Mg1 Rh1 Sc1 (space group No. 189); MACE-MPA-0 (machine-learned potential); unit cell volume (9 atoms) 166.2 Å³
Cd1 S4 Zn3 (space group No. 215); PBE; unit cell volume 171.9 Å³; number of atoms in the cell 8
Ga3 N2 P2 Sb1 (space group No. 156); MACE-MPA-0 (machine-learned potential); unit cell volume 133.2 Å³; number of formula units Z 1
magnesia; PBE+D3(BJ); unit cell volume (Z = 4) 74.32 Å³; volume per atom 9.291 Å³
B4 Cr3 Mo1 (space group No. 8); r²SCAN; unit cell volume (16 atoms) 141.0 Å³; volume per atom 8.811 Å³
LiRh2Sn (space group Fm-3m); PBE; unit cell volume (16 atoms) 238.1 Å³; volume per atom 14.88 Å³
B1 Ti1 W1 (space group No. 63); r²SCAN; unit cell volume (Z = 4) 147.1 Å³
Ni6Zn2N (space group Fm-3m); PBEsol; unit cell volume (36 atoms) 374.6 Å³; volume per atom 10.41 Å³
Na2In2SiS6 (space group Cc); LAK; unit cell volume 1115 Å³; number of formula units Z 4
Al1 Mo3 Nb3 Zr1 (space group No. 146); r²SCAN; unit cell volume (hexagonal axes) 413.6 Å³; number of atoms in the cell 24
Cr1 Mn2 Si1 (space group No. 225); PBEsol; unit cell volume (16 atoms) 169.5 Å³; volume per atom 10.60 Å³
MgZnS2 (space group R-3m); r2SCAN+D3(BJ); unit cell volume (hexagonal axes) 267.3 Å³; number of atoms in the cell 12
disodium peroxide (space group No. 64); PET-OMat-S (machine-learned potential); unit cell volume 216.0 Å³; number of atoms in the cell 16; volume per atom 13.50 Å³
Sr2SnS4 (space group Ama2); PBE; unit cell volume (Z = 4) 779.2 Å³
Br6 Cd1 Sb1 Tl1 (space group No. 149); vdW-DF3-opt2; unit cell volume (Z = 1) 314.6 Å³; volume per atom 34.95 Å³
Al3 W1 (space group No. 123); HSE06; unit cell volume 62.66 Å³; number of formula units Z 1